r2SCAN shifted to the HSE06 gap predicts that Na3AsO3S (R3c) has a direct absorption edge (α = 1 μm⁻¹) of 5.11 eV, a calculated offset of the absorption onset above the band gap of 0.36 eV, a direct absorption edge (α = 10 μm⁻¹) of 5.74 eV, a direct optical absorption coefficient α at λ = 589 nm of 0.00 per μm and an ideal PCE at 0.5 μm absorber thickness (direct transitions only) of 0.0 %.

r2SCAN shifted to the HSE06 gap gives KAgTiF6 (P312, no. 149) a direct absorption edge (α = 1 μm⁻¹) of 4.64 eV, a calculated offset of the absorption onset above the band gap of 0.02 eV, a direct absorption edge (α = 10 μm⁻¹) of 4.68 eV, a direct optical absorption coefficient α at λ = 589 nm of 0.00 per μm and an ideal PCE at 0.5 μm absorber thickness (direct transitions only) of 0.0 %.

r2SCAN+U shifted to the HSE06 gap predicts that Na2MnGa2O6 (C2/m, no. 12) has a direct absorption edge (α = 1 μm⁻¹) of 4.44 eV, a calculated offset of the absorption onset above the band gap of 0.23 eV, a direct absorption edge (α = 10 μm⁻¹) of 4.57 eV, a direct optical absorption coefficient α at λ = 589 nm of 0.00 per μm and an ideal PCE at 0.5 μm absorber thickness (direct transitions only) of 0.0 %.

r2SCAN shifted to the HSE06 gap gives GeSi7O16 (P3121) a direct absorption edge (α = 1 μm⁻¹) of 8.04 eV, a calculated offset of the absorption onset above the band gap of 0.75 eV, a direct absorption edge (α = 10 μm⁻¹) of 8.65 eV, a direct optical absorption coefficient α at λ = 589 nm of 0.00 per μm and an ideal PCE at 0.5 μm absorber thickness (direct transitions only) of 0.0 %.

r2SCAN shifted to the HSE06 gap + spin-orbit coupling gives CsBi(SO4)2 (R-3, no. 148) a direct absorption edge (α = 1 μm⁻¹) of 4.69 eV, a calculated offset of the absorption onset above the band gap of 0.02 eV, a direct absorption edge (α = 10 μm⁻¹) of 4.69 eV, a direct optical absorption coefficient α at λ = 589 nm of 0.00 per μm and an ideal PCE at 0.5 μm absorber thickness (direct transitions only) of 0.0 %.

r2SCAN+rVV10 shifted to the HSE06 gap predicts that C4H14ClErO9 (C2/c, no. 15) (remark: 4f levels left out) has a direct absorption edge (α = 1 μm⁻¹) of 7.12 eV, a calculated offset of the absorption onset above the band gap of 0.17 eV, a direct absorption edge (α = 10 μm⁻¹) of 7.41 eV, a direct optical absorption coefficient α at λ = 589 nm of 0.00 per μm and an ideal PCE at 0.5 μm absorber thickness (direct transitions only) of 0.0 %.

r2SCAN+rVV10 shifted to the HSE06 gap gives NaPbBiO3 (P2_1/m, no. 11) a direct absorption edge (α = 1 μm⁻¹) of 3.20 eV, a calculated offset of the absorption onset above the band gap of 0.09 eV, a direct absorption edge (α = 10 μm⁻¹) of 3.86 eV, a direct optical absorption coefficient α at λ = 589 nm of 0.00 per μm and an ideal PCE at 0.5 μm absorber thickness (direct transitions only) of 2.5 %.

r2SCAN+rVV10 shifted to the HSE06 gap predicts that HgBrCl (P2_1/m, no. 11) has a direct absorption edge (α = 1 μm⁻¹) of 3.73 eV, a calculated offset of the absorption onset above the band gap of 0.37 eV, a direct absorption edge (α = 10 μm⁻¹) of 4.43 eV, a direct optical absorption coefficient α at λ = 589 nm of 0.00 per μm and an ideal PCE at 0.5 μm absorber thickness (direct transitions only) of 0.5 %.

r2SCAN+U+rVV10 shifted to the HSE06 gap gives K2AgMnBr5 (Cmc2_1, no. 36) a direct absorption edge (α = 1 μm⁻¹) of 4.27 eV, a calculated offset of the absorption onset above the band gap of 0.29 eV, a direct absorption edge (α = 10 μm⁻¹) of 4.95 eV, a direct optical absorption coefficient α at λ = 589 nm of 0.00 per μm and an ideal PCE at 0.5 μm absorber thickness (direct transitions only) of 0.0 %.

r2SCAN shifted to the HSE06 gap gives K2LiOCl (P4/mmm, no. 123) a direct absorption edge (α = 1 μm⁻¹) of 3.99 eV, a calculated offset of the absorption onset above the band gap of 0.31 eV, a direct absorption edge (α = 10 μm⁻¹) of 5.84 eV, a direct optical absorption coefficient α at λ = 589 nm of 0.00 per μm and an ideal PCE at 0.5 μm absorber thickness (direct transitions only) of 0.0 %.

r2SCAN+rVV10 shifted to the HSE06 gap predicts that CuC10O2N2H8S2 (P-1, no. 2) has a direct absorption edge (α = 1 μm⁻¹) of 2.97 eV, a calculated offset of the absorption onset above the band gap of 0.17 eV, a direct absorption edge (α = 10 μm⁻¹) of 4.28 eV, a direct optical absorption coefficient α at λ = 589 nm of 0.00 per μm and an ideal PCE at 0.5 μm absorber thickness (direct transitions only) of 2.8 %.

r2SCAN shifted to the HSE06 gap predicts that Bi3O4F (R-3m) has a direct absorption edge (α = 1 μm⁻¹) of 3.47 eV, a calculated offset of the absorption onset above the band gap of 0.12 eV, a direct absorption edge (α = 10 μm⁻¹) of 4.15 eV, a direct optical absorption coefficient α at λ = 589 nm of 0.00 per μm and an ideal PCE at 0.5 μm absorber thickness (direct transitions only) of 1.2 %.

r2SCAN+rVV10 shifted to the HSE06 gap gives AgBO2 (silver metaborate) (C2/c, no. 15) a direct absorption edge (α = 1 μm⁻¹) of 4.08 eV, a calculated offset of the absorption onset above the band gap of 0.89 eV, a direct absorption edge (α = 10 μm⁻¹) of 4.78 eV, a direct optical absorption coefficient α at λ = 589 nm of 0.00 per μm and an ideal PCE at 0.5 μm absorber thickness (direct transitions only) of 0.7 %.

r2SCAN shifted to the HSE06 gap gives Li2CePrO2Te2 (P4mm, no. 99) (remark: 4f levels left out) a direct absorption edge (α = 1 μm⁻¹) of 2.92 eV, a calculated offset of the absorption onset above the band gap of 0.21 eV, a direct absorption edge (α = 10 μm⁻¹) of 5.20 eV, a direct optical absorption coefficient α at λ = 589 nm of 0.00 per μm and an ideal PCE at 0.5 μm absorber thickness (direct transitions only) of 3.3 %.

r2SCAN shifted to the HSE06 gap predicts that Sc2TiO5 (Pnma, no. 62) has a direct absorption edge (α = 1 μm⁻¹) of 4.92 eV, a calculated offset of the absorption onset above the band gap of 0.05 eV, a direct absorption edge (α = 10 μm⁻¹) of 5.08 eV, a direct optical absorption coefficient α at λ = 589 nm of 0.00 per μm and an ideal PCE at 0.5 μm absorber thickness (direct transitions only) of 0.0 %.

r2SCAN shifted to the HSE06 gap predicts that ZrTa(PO4)3 (R3c, no. 161) has a direct absorption edge (α = 1 μm⁻¹) of 5.54 eV, a calculated offset of the absorption onset above the band gap of 0.04 eV, a direct absorption edge (α = 10 μm⁻¹) of 5.82 eV, a direct optical absorption coefficient α at λ = 589 nm of 0.00 per μm and an ideal PCE at 0.5 μm absorber thickness (direct transitions only) of 0.0 %.